intermetallic Ti₄WPd₃ (space group P4/mmm, tetragonal) was studied in r2SCAN-L, where its unit cell volume equals 126.9 Å³, its number of atoms in the cell equals 8 and its volume per atom equals 15.86 Å³. Within r²SCAN, magnesium zirconium titanium nitride (Mg₃Zr₂TiN₆) (space group C2/m, monoclinic) is found to have a cell volume of 262.3 Å³ and a number of formula units Z of 2. Within optB88-vdW, ordered In₀.₂₅Ga₀.₇₅P₀.₇₅Sb₀.₂₅ (space group Pmm2, orthorhombic) is found to have a cell volume V (8 atoms) of 197.4 Å³. Within r²SCAN, intermetallic Ca₃Cu₈Sn₄ (space group P6₃mc, hexagonal) is found to have a unit cell volume of 549.6 Å³ and a number of formula units Z of 2.